DFT results

Calculations on an orthorhombic LaMg4Co(101) slab (space group Pmma) (La-terminated, with Mg beneath) with r2SCAN meta-GGA yield a WF of 3.13 eV.

With r2SCAN meta-GGA, we obtain for orthorhombic Li3IrH6 (space group Pnma) an effective mass of electrons of 0.52 m₀.

With MS-B86bl, we obtain for Cu2Al (space group P-3m1) (remark: doubtful: it includes the strain energy of another functional's geometry) a ΔE_f of -0.24 eV/atom. Measurements on Cu2Al (phase not stated) find a formation enthalpy of -16.5 kcal/mol (298 K).

With HSE06 hybrid DFT, we obtain for orthorhombic Cs2Ag2HfSe4 (space group C222) a ΔE_f of -1.14 eV/atom.

With HSE06 hybrid DFT, we obtain for Pt2CuGa (space group P4/mmm) an atomic volume of 14.0 Å³ per atom.

With r2SCAN meta-GGA, we obtain for hexagonal Ru5Ir (space group P-62m) an average net Bader charge per Ru atom of 0.08 e and an average net Bader charge per Ir atom of -0.41 e.

Calculations on monoclinic Y5Ru2O12 (space group C2/m) with r2SCAN meta-GGA yield an rms vibrational amplitude of yttrium along a single axis at T = 298 K of 0.064 angstrom, an rms vibrational amplitude of ruthenium along a single axis at T = 298 K of 0.056 angstrom and an rms vibrational amplitude of oxygen along a single axis at T = 298 K of 0.075 angstrom.

With r2SCAN+rVV10, we obtain for monoclinic CeSbBr6 (space group C2/m) an atomic volume of 34.8 Å³ per atom.